Calculated properties

We ran r2SCAN on AgCrHfS4 (Cm, no. 8) and found that its energy separation to the next valence band of the same spin is 0.05 eV.

We ran r2SCAN+U+rVV10 on Ti3TeI4Br3 (P3m1, no. 156) and found that its energy separation to the next valence band of the same spin is 0.07 eV.

We ran r2SCAN on RbMgPdF6 (Imma, no. 74) and found that its energy separation to the next valence band of the same spin is 1.09 eV.

We ran r2SCAN+U+rVV10 on Mg3VCl8 (R-3m, no. 166) and found that its energy separation to the next valence band of the same spin is 0.03 eV.

When Gd2O2(CN2) (P-3m1, no. 164) is calculated with r2SCAN, the energy separation to the next valence band of the same spin is 0.00 eV.

When Li2MnS3 (C2/m, no. 12) is calculated with r2SCAN, the energy separation to the next valence band of the same spin is 0.01 eV.

When RbCuVTe3 (P21/m, no. 11) is calculated with r2SCAN+rVV10, the energy separation to the next valence band of the same spin is 0.00 eV.

We ran r2SCAN+rVV10 on UZr2Se6 (P-31m, no. 162) and found that its energy separation to the next valence band of the same spin is 0.57 eV.